{"compound": "TaGaAl", "space_group": "Cmcm", "method": "r2SCAN meta-GGA", "resistivity times mean free path along worst axis [×10⁻¹⁶ Ω m²]": 25.4}
{"compound": "Ti2S2SeTe", "space_group": "P3m1", "method": "DFT (PBEsol)", "density of states within about 0.2 eV of the Fermi level [states/eV per atom]": 0.378}
{"compound": "LaFeNi3Cu", "space_group": "P-6m2", "method": "r2SCAN+SOC", "magnetic anisotropy constant [MJ/m³]": -1.76, "magnetic anisotropy energy [meV per magnetic atom]": -0.97, "spin magnetisation [T]": 0.50}
{"compound": "MgSc2NbN4", "space_group": "P2/m", "method": "r2SCAN meta-GGA", "width of hyperbolic range [eV]": 0.46, "mean interband ε2 from 800 to 2500 nm": 0.80}